Nb$_{14}$SbW [Cmmm, orthorhombic] / r2SCAN meta-GGA / average Nb Bader charge: 0.14 e / average W Bader charge: -0.85 e / average Sb Bader charge: -1.05 e
AuCu$_2$Sn [Ama2, orthorhombic] / r2SCAN meta-GGA / average Cu Bader charge: 0.07 e / average Au Bader charge: -0.63 e / average Sn Bader charge: 0.49 e
AlCuNiTa [F$\bar{4}$3m, cubic] / r2SCAN meta-GGA / average Ta Bader charge: 1.08 e / average Ni Bader charge: -1.46 e / average Cu Bader charge: -1.09 e / average Al Bader charge: 1.47 e
manganese(IV) sulfate (Mn(SO$_4$)$_2$) [R3, rhombohedral] / r2SCAN+U / average Mn Bader charge: 2.10 e / average S Bader charge: 4.06 e / average O Bader charge: -1.28 e
C$_4$H$_{10}$AuO$_2$PSe$_2$ [Iba2, orthorhombic] / r2SCAN+rVV10 / average Au Bader charge: 0.02 e / average H Bader charge: 0.04 e / average C Bader charge: 0.20 e / average P Bader charge: 2.07 e / average O Bader charge: -1.36 e / average Se Bader charge: -0.29 e
Br$_5$Cs$_2$GeLi [Cmc2$_1$, orthorhombic] / r2SCAN+rVV10 / average Cs Bader charge: 0.84 e / average Li Bader charge: 0.90 e / average Ge Bader charge: 1.01 e / average Br Bader charge: -0.72 e
Br$_6$NaRe [C2/m, monoclinic] / r2SCAN+rVV10 / average Na Bader charge: 0.87 e / average Re Bader charge: 1.58 e / average Br Bader charge: -0.41 e
Y5CuAg4 [P4/mmm] / r2SCAN meta-GGA / average Y Bader charge: 1.57 e / average Cu Bader charge: -1.58 e / average Ag Bader charge: -1.57 e
AcCu$_3$F$_{12}$Li$_4$ [Im$\bar{3}$, cubic] / r2SCAN+U / average Li Bader charge: 0.91 e / average Cu Bader charge: 1.22 e / average Ac Bader charge: 2.47 e / average F Bader charge: -0.81 e
HfPt$_4$Zn$_2$Zr [P4/mmm, tetragonal] / r2SCAN meta-GGA / average Hf Bader charge: 1.87 e / average Zr Bader charge: 1.80 e / average Pt Bader charge: -1.08 e / average Zn Bader charge: 0.32 e
As$_3$La$_6$S$_2$Sb [C2/m, monoclinic] / r2SCAN+rVV10 / average La Bader charge: 1.63 e / average Sb Bader charge: -1.60 e / average As Bader charge: -1.75 e / average S Bader charge: -1.48 e
CuSeS [P2/m] / r2SCAN meta-GGA / average Cu Bader charge: 0.60 e / average Se Bader charge: -0.23 e / average S Bader charge: -0.36 e
AgAu$_2$La$_4$Pd [R$\bar{3}$m, rhombohedral] / r2SCAN meta-GGA / average La Bader charge: 1.41 e / average Pd Bader charge: -1.53 e / average Ag Bader charge: -1.01 e / average Au Bader charge: -1.56 e
Ag$_2$Mg$_8$Sn [Imm2, orthorhombic] / r2SCAN meta-GGA / average Mg Bader charge: 1.33 e / average Ag Bader charge: -3.73 e / average Sn Bader charge: -3.19 e
Ba5Ga5Sn [P-6m2] / r2SCAN meta-GGA / average Ba Bader charge: 1.10 e / average Ga Bader charge: -0.66 e / average Sn Bader charge: -2.17 e
Bi$_{12}$CaRh$_4$ [Im$\bar{3}$, cubic] / r2SCAN+rVV10 / average Ca Bader charge: 1.39 e / average Rh Bader charge: -0.59 e / average Bi Bader charge: 0.08 e
CuPd$_4$Sn [C2/m, monoclinic] / r2SCAN meta-GGA / average Pd Bader charge: -0.27 e / average Cu Bader charge: 0.25 e / average Sn Bader charge: 0.85 e
MgO$_6$RuTa [P4$_2$nm, tetragonal] / r2SCAN meta-GGA / average Mg Bader charge: 1.77 e / average Ru Bader charge: 2.21 e / average Ta Bader charge: 3.03 e / average O Bader charge: -1.17 e
AsCuPd [I4mm, tetragonal] / r2SCAN meta-GGA / average Pd Bader charge: -0.20 e / average Cu Bader charge: 0.29 e / average As Bader charge: -0.09 e
Br$_5$K$_2$Tl$_3$ [C2/m, monoclinic] / r2SCAN+rVV10 / average K Bader charge: 0.85 e / average Tl Bader charge: 0.65 e / average Br Bader charge: -0.73 e
ErNi2B2 [C2/c] / r2SCAN meta-GGA / average Er Bader charge: 1.69 e / average Ni Bader charge: -0.32 e / average B Bader charge: -0.53 e
Al$_2$Cu$_8$Zn [P$\bar{1}$, triclinic] / r2SCAN meta-GGA / average Cu Bader charge: -0.40 e / average Zn Bader charge: 0.05 e / average Al Bader charge: 1.59 e
CoHf$_2$In [C2/m, monoclinic] / r2SCAN meta-GGA / average Hf Bader charge: 1.18 e / average Co Bader charge: -1.63 e / average In Bader charge: -0.73 e
Ba$_3$NiZn$_2$ [Pnma, orthorhombic] / r2SCAN meta-GGA / average Ba Bader charge: 0.96 e / average Ni Bader charge: -0.93 e / average Zn Bader charge: -0.98 e
titanium aluminide (TiAl) [Pmma, orthorhombic] / r2SCAN meta-GGA / average Ti Bader charge: 0.73 e / average Al Bader charge: -0.73 e
Na3PaNp2N6 [C2/m] / r2SCAN meta-GGA / average Na Bader charge: 0.84 e / average Pa Bader charge: 2.48 e / average Np Bader charge: 2.20 e / average N Bader charge: -1.57 e
MoNb$_2$O$_9$Sr$_3$ [P$\bar{3}$m1, trigonal] / r2SCAN+U / average Sr Bader charge: 1.64 e / average Nb Bader charge: 2.67 e / average Mo Bader charge: 1.98 e / average O Bader charge: -1.36 e
Ga$_2$Sn$_3$Sr$_2$ [Cmcm, orthorhombic] / r2SCAN meta-GGA / average Sr Bader charge: 1.37 e / average Ga Bader charge: -0.24 e / average Sn Bader charge: -0.75 e
Cs$_3$Rb$_2$S$_6$U [C2/m, monoclinic] / r2SCAN+rVV10 / average Cs Bader charge: 0.80 e / average Rb Bader charge: 0.81 e / average U Bader charge: 2.21 e / average S Bader charge: -1.04 e
Cu$_3$InNi$_4$ [Pmma, orthorhombic] / r2SCAN meta-GGA / average Ni Bader charge: -0.12 e / average Cu Bader charge: 0.00 e / average In Bader charge: 0.50 e
InSi$_2$Y$_2$ [Pbam, orthorhombic] / r2SCAN meta-GGA / average Y Bader charge: 1.55 e / average In Bader charge: -0.58 e / average Si Bader charge: -1.26 e
FeGaF5 [C2/m] / r2SCAN+U / average Fe Bader charge: 1.63 e / average Ga Bader charge: 2.24 e / average F Bader charge: -0.77 e